Within r2SCAN+U+rVV10, Au2Cl8Mn (space group #15) is found to have an atomic volume of 25.3 Å3/atom. InPd8Zn2 (space group #12) was studied in DFT-r2SCAN, where its imaginary dielectric function ε2 (interband only) at 0.5 eV equals 58, its imaginary dielectric function ε2 (interband only) at 0.75 eV equals 47, its imaginary dielectric function ε2 (interband only) at 1 eV equals 45, its imaginary dielectric function ε2 (interband only) at 1.25 eV equals 33, its imaginary dielectric function ε2 (interband only) at 1.5 eV equals 27 and its imaginary dielectric function ε2 (interband only) at 2 eV equals 18. Br4CrK2 (space group #123) was studied in r2SCAN+U+rVV10 shifted to the HSE06 gap, where its RI (long-wavelength limit) equals 1.69, its clamped-ion dielectric permittivity ε(∞) equals 2.85, its refractive index at 589 nm equals 1.72, its long-wavelength Δn equals 0.088, its birefringence value (Δn) at λ = 589 nm equals 0.098 and its νd equals 33. Within r2SCAN+rVV10, MgZn2Se3 (space group Imm2) is found to have an atomic volume of 23.6 Å3/atom. Within DFT-r2SCAN, Cu4Y (space group #139) is found to have a smallest copper–copper separation d_min of 2.29 Å and a nearest-neighbour Y–Cu distance of 2.86 Å. Fe2P2O7·2H2O (space group #14) was studied in r2SCAN+U, where its bulk-to-shear modulus ratio equals 1.98, its vl equals 5.81 km/s, its S-wave velocity VS equals 3.19 km/s, its Debye velocity equals 3.56 km/s, its TD equals 494 K and its minimum lattice thermal conductivity equals 1.5 W/(m·K). Within DFT-r2SCAN, Cs2O12TeW3 (space group #173) is found to have a 5p orbital population per Cs atom (occupied states) of 6.0, a band center ε_5p − E_VBM of occupied Cs states of -6.03 eV, a 5d orbital population per W atom (occupied states) of 3.1, a band center ε_5d − E_VBM of occupied W states of -4.18 eV, a 5s orbital population per Te atom (occupied states) of 1.3 and a band center ε_5s − E_VBM of occupied Te states of -7.37 eV. Within DFT-r2SCAN, a Co3Fe(100) slab (space group #123) (FeCo termination above 2 Co) is found to have a workfunction of 3.79 eV. Free carriers (electrons) in AsCa4NSe (space group #107) was studied in r2SCAN with spin–orbit coupling, where its thermoelectric power (TEP) at 900 K with doping of 1e+18 per cubic centimetre equals -543 μV/K, its thermoelectric power (TEP) at 900 K with doping of 1e+19 per cubic centimetre equals -347 μV/K and its thermoelectric power (TEP) at 900 K with doping of 1e+20 per cubic centimetre equals -166 μV/K. AuCs2O4Pd (space group #38) was studied in DFT-r2SCAN, where its density-of-states mass of conduction electrons equals 4.7 m0, its conduction band effective density of states Nc at room temperature equals 2.5e+20 cm^-3, its separation between the lowest conduction band and the next one of the same spin equals 0.02 eV, its energy separation to the opposite-spin conduction band minimum equals 1.80 eV, its effective mass of a hole (m*h) equals 1.5 m0 and its hole density-of-states effective mass equals 2.5 m0. W3Zn (space group #223) (at the lattice parameters of Nb3Zn) was studied in HSEsol, where its computed energy band gap equals 0.00 eV. Within r2SCAN+rVV10 with dielectric-dependent hybrid r2SCAN band edges, CuAlTe2 (110) grown on CuGaTe2 (110) (remark: this method missed its lab check) is found to have a conduction band offset (CuAlTe2 relative to CuGaTe2) of 0.76 eV. Within r2SCAN+rVV10 with HSE06 band edges, ZrSe3 (001) contacted by hexagonal YSi2 (10-11) (remark: this method failed a lab check: a barrier's change between two metals on one substrate) is found to have an electron Schottky barrier of 0.06 eV and a hole Schottky barrier of 0.88 eV. O13P4Pb3 (space group #2) (at T = 300 K) was studied in DFT-r2SCAN, where its lattice thermal conductivity κL of an individual 100 nm crystallite along the a axis equals 0.70 W/(m·K), its intragrain lattice thermal conductivity along b for a grain size of 100 nm equals 0.77 W/(m·K) and its c-axis lattice thermal conductivity of a single 100 nm grain equals 0.80 W/(m·K). Within r2SCAN+rVV10, Tl3Ho3US8 (space group R-3m) is found to have an atomic volume of 27.2 Å3/atom. ordered Sr2FeW0.5Mo0.5O6 (space group #2) was studied in r2SCAN+U shifted to the HSE06 gap, where its RI (long-wavelength limit) equals 2.54, its clamped-ion dielectric permittivity ε(∞) equals 6.46, its refractive index at 589 nm equals 1.50, its long-wavelength Δn equals 0.137, its birefringence value (Δn) at λ = 589 nm equals 1.273 and its direct absorption onset at α = 1 μm⁻¹ equals 0.86 eV.